BaZnF₄ [Cmc2₁] was studied in r2SCAN (remark: signs depend on the cell's orientation), where its optical-phonon contribution to the Pockels tensor element r42 equals 1.26 pm/V, its optical-phonon contribution to the Pockels tensor element r33 equals -1.21 pm/V, its optical-phonon contribution to the Pockels tensor element r13 equals -0.68 pm/V, its optical-phonon contribution to the Pockels tensor element r23 equals 0.47 pm/V and its optical-phonon contribution to the Pockels tensor element r51 equals 0.10 pm/V. SrTi₂O₅ [C2] was studied in r2SCAN (remark: signs depend on the cell's orientation), where its optical-phonon contribution to the Pockels tensor element r22 equals 14.2 pm/V, its optical-phonon contribution to the Pockels tensor element r43 equals 11.4 pm/V, its optical-phonon contribution to the Pockels tensor element r32 equals 3.44 pm/V, its optical-phonon contribution to the Pockels tensor element r12 equals 3.11 pm/V, its optical-phonon contribution to the Pockels tensor element r63 equals 3.36 pm/V and its optical-phonon contribution to the Pockels tensor element r61 equals 1.56 pm/V. γ-Bi₂MoO₆ was studied in r2SCAN (remark: signs depend on the cell's orientation), where its optical-phonon contribution to the Pockels tensor element r13 equals 7.72 pm/V, its optical-phonon contribution to the Pockels tensor element r51 equals 7.26 pm/V, its optical-phonon contribution to the Pockels tensor element r33 equals 6.28 pm/V, its optical-phonon contribution to the Pockels tensor element r42 equals 5.41 pm/V and its optical-phonon contribution to the Pockels tensor element r23 equals 3.78 pm/V. Na₂PtF₆ [P321] was studied in r2SCAN (remark: signs depend on the cell's orientation), where its optical-phonon contribution to the Pockels tensor element r41 equals -0.64 pm/V and its optical-phonon contribution to the Pockels tensor element r11 equals 0.11 pm/V.